Formula; Space group; Theory; Result
Sr3Pt; #182; hybrid DFT (HSE06); "conventional cell volume 343.6 Å³; number of formula units Z 2"
Cs3Co2S5; #12; DFT (r2SCAN); conventional cell volume (40 atoms) 1258 Å³
Ge3SnSi2N8; #6; DFT-PBE; conventional cell volume (14 atoms) 177.8 Å³
KMg4BiAs2; #123; DFT (r2SCAN); conventional cell volume (8 atoms) 224.1 Å³
Mg2SiAl2; P2/m; MS0; conventional cell volume (5 atoms) 90.09 Å³
B3PO3; #38; DFT (r2SCAN); conventional cell volume (14 atoms) 164.9 Å³
LiH; Fm-3m; PET-OMAD-S (machine-learned potential); conventional cell volume (Z = 4) 62.40 Å³
Mg4VPAs6; #8; hybrid DFT (HSE06); conventional cell volume (Z = 2) 590.3 Å³